Computed values

Ce3Cr2N6 (space group I4/mmm) / r2SCAN / net spin moment 0.0 μB per atom
θ-Fe4Al13 (space group C2/m) / r2SCAN (remark: the magnetic order is undecided) / net spin moment 0.0 μB per atom
SmCo2P2 (space group I4/mmm) / PBEsol / net spin moment 1.4 μB per atom
VNi7 (space group P-6m2), with the lattice vectors of HfNi7 / HSE06 / net spin moment 0.8 μB per atom
CuAl2Si2O7F2 (space group Pnma) / r2SCAN / net spin moment 0.0 μB per atom
Ni5Si (space group Amm2) / r2SCAN / net spin moment 0.3 μB per atom
Li2Ag2MgBeSi2S8 (space group P1) / r²SCANh / net spin moment 0.0 μB per atom
Co3AlNi2 (space group P3m1) / PBEsol+SOC / net spin moment 0.8 μB per atom